Calculated properties

formula & symmetry & method & calculated bandgap difference (lowest direct − fundamental, DD-RSH-CAM) [eV] \\
\hline
diamond cubic Si & Fd-3m & DD-RSH-CAM & 2.17 \\
Li3Zn(CO3)(PO4) & P21 & DD-RSH-CAM with spin-orbit coupling & 0.34 \\
KTeOF3 & P21 & DD-RSH-CAM with spin-orbit coupling & 0.07 \\